## rhombohedral Sb1 Se3 Si1 (space group No. 148)
optPBE-vdW results
hole eff. mass (directional harmonic avg.): 0.544 m0
frequency of the highest optical mode at Γ in the computed cell: 516.3 cm^-1

## Hf3Mo2Pt (space group P-3m1)
r²SCAN results
hyperbolic bandwidth: 0.00 eV
absorptive part ε$_{2}$ of the interband dielectric function averaged from 800 to 2500 nm: 45

## rhombohedral Bi1 F6 Li1 (space group No. 148), n-type carriers
HSE06 with spin–orbit coupling results
Seebeck coefficient at 300 K and a carrier concentration of 1e+18 cm⁻³: -523 μV/K
Seebeck coefficient at 300 K and a carrier concentration of 1e+19 cm⁻³: -327 μV/K
Seebeck coefficient at 300 K and a carrier concentration of 1e+20 cm⁻³: -147 μV/K
Seebeck coefficient at 300 K and a carrier concentration of 1e+21 cm⁻³: -41 μV/K

## V2InC (space group R-3m)
r²SCAN results
2p orbital population per C atom (occupied states): 3.3
band center ε_2p − E$_{F}$ of occupied C states: -4.61 eV

## AcPtPO (space group P4/nmm), no spin
r2SCAN+rVV10 results
ρ: 10.18 g/cm³
cohesion energy: 6.18 eV per atom
total density of states (TDOS) at E$_{F}$: 0.313 per eV per atom

## K2BrClF8 (space group Immm)
r2SCAN with spin–orbit coupling results
VB spin splitting: 0.00 meV
valence-band linear Rashba/Dresselhaus spin-splitting coefficient: 0.00 eV Å
CB spin splitting: 0.00 meV
CB spin-splitting coefficient α: 0.00 eV Å

## trigonal Au2 C3 N3 Ti8 (space group No. 164)
r²SCAN results
unscreened Drude plasma frequency ħω_p: 2.25 eV
smallest principal Drude plasma energy ħω_p: 1.40 eV
lowest plasmon energy: 12.17 eV
plasmonic quality factor −ε$_{1}$/ε$_{2}$ at 633 nm: 0.05
solar energy absorption of an opaque layer: 40 %
T$_{lum}$ (film thickness 10 nm): 29 %

## KCrN2 (space group R32), double counting: following, bands: r2scan, kelvin: 600
r2SCAN+DMFT at 600 K, paramagnetic results
theoretical paramagnetic-phase band gap from dynamical mean-field theory: 0.0 eV
DMFT mass enhancement 1/Z: 1.20
DMFT Sommerfeld coefficient C$_{el}$/T per formula unit: 5.0 mJ/(mol K²)
largest dynamically screened local magnetic moment along a single axis in the paramagnetic phase (DMFT): 0.20 μ_B
largest DMFT instantaneous on-site magnetic moment (z component): 1.77 μ_B

## Zn4Be3Si3O13 (space group P-43n)
HSE06 results
theoretical bandgap: 5.16 eV

## monoclinic Al1 As1 La1 P1 (space group No. 8)
PET-OMat-S (machine-learned potential) results
modulus of rigidity (Hill average): 14.15 GPa
Young's modulus (Voigt–Reuss–Hill average): 39.14 GPa
Hill-averaged Poisson ratio: 0.383
longitudinal sound speed in the polycrystalline material: 4.176 km/s
transverse wave speed c$_{T}$ in a polycrystalline solid: 1.816 km/s
Θ$_{D}$ (elastic): 205.3 K

## half-Heusler LiZnAs (space group No. 216)
r²SCAN results
max. EO coefficient r$_{ij}$: 6.50 pm/V
maximum electro-optic figure of merit n³r: 213 pm/V
maximum n³r/ε with ε along the applied field: 13.4 pm/V
refr. index: 3.198

## orthorhombic Co1 Er1 Ge2 (space group No. 63)
r²SCAN results
average QTAIM atomic volume of Er: 15.9 Å3
average QTAIM atomic volume of Co: 14.0 Å3
average QTAIM atomic volume of Ge: 19.3 Å3

## orthorhombic Co1 La2 Pd1 (space group No. 38)
r²SCAN results
closest La–Co contact distance: 2.90 Å
closest Co–Pd contact distance: 2.91 Å
closest La–Pd contact distance: 3.01 Å

## 4H-SiC, S on the C site neighboring Ti on the Si site
HSE06 results
association energy (positive = bound) for E$_{F}$ at the VBM: 0.83 eV
association energy (positive = bound) for E$_{F}$ at midgap: 0.83 eV
association energy (positive = bound) for E$_{F}$ at the CBM: 1.49 eV
association energy (positive = bound) for neutral pair from neutral constituents: 1.62 eV

## LiAlS2 (space group Pna21)
r2SCAN shifted to the HSE06 gap results
absorption threshold for vertical transitions at α = 1 μm⁻¹: 5.40 eV
theoretical onset energy in excess of the band gap E$_{g}$: 0.08 eV
absorption threshold for vertical transitions at α = 10 μm⁻¹: 5.58 eV
direct absorption coefficient at 589 nm: 0.00 per μm
maximum theoretical PV efficiency for a 0.5-micrometer-thick absorber (direct absorption only): 0.0 %

## BaLa2O4 (space group Pnma)
r²SCAN results
root-mean-square displacement of Ba along one axis at 298 K: 0.095 Å
root-mean-square displacement of La along one axis at 298 K: 0.076 Å
root-mean-square displacement of O along one axis at 298 K: 0.104 Å